Computed values

formula	symmetry	theory	optical dielectric constant (real part, 633 nm)	imaginary part of the relative permittivity at 633 nm
Ru2Mg2Ge	P4/mbm, tetragonal	r2SCAN meta-GGA	8.1	16
Ca2Au3Ga	Pmm2	r2SCAN meta-GGA	-6.7	8.2
Rh3YB2	P6/mmm, hexagonal	r2SCAN meta-GGA	-2.2	16
RuNb2B2	Immm, orthorhombic	r2SCAN meta-GGA	1.1	21
ZnCu2Y	Pnma, orthorhombic	r2SCAN meta-GGA	-5.7	19
Pt2Pd6Zr	P4_2/mnm, tetragonal	r2SCAN meta-GGA	-4.0	23
Fe6Ge2P	P-62m	r2SCAN meta-GGA	-2.7	26
GaSb4Te7	P-3m1, trigonal	r²SCAN+rVV10	3.6	45